{"compound": "Cu3Ge (001)/TeO2 (101) interface", "method": "r2SCAN+rVV10", "shortest distance across [Å]": 1.91, "interface dipole [eV]": 0.282}
{"compound": "rock-salt YN", "space_group": "#225", "system": "electron transport", "method": "r2SCAN + spin-orbit coupling", "remark": "The undoped crystal's own electrons and holes change the coefficient by 10 μV/K or more up to 10¹⁸ per cm³ at 600 K and up to 10¹⁹ at 900 K, and the second set's often at heavier doping and lower temperature too. Those values hang on the gap, and on giving electrons and holes the same relaxation time. r2SCAN usually makes a gap too narrow. HSE06 gives these bands a gap of 1.07 eV", "Seebeck coefficient at 900 K (doping 1e+18 per cm³) [μV/K]": -219, "Seebeck coefficient at 900 K (doping 1e+19 per cm³) [μV/K]": -345, "Seebeck coefficient at 900 K (doping 1e+20 per cm³) [μV/K]": -198, "Seebeck coefficient at 900 K (doping 1e+21 per cm³) [μV/K]": -66}
{"compound": "CoIn2SiO6", "space_group": "R3", "method": "hybrid DFT (HSE06)", "largest spin moment on one atom [μB]": 2.722}
{"compound": "K2TlInCl8", "space_group": "#82", "system": "external pressure of 1 GPa", "method": "DFT (r2SCAN)", "lowest optical phonon at the zone centre (negative if imaginary) [cm⁻¹]": 37.52, "mean electronic relative permittivity": 2.866, "long-wavelength refractive index (mean over directions)": 1.693, "birefringence (extraordinary less ordinary index)": -0.011}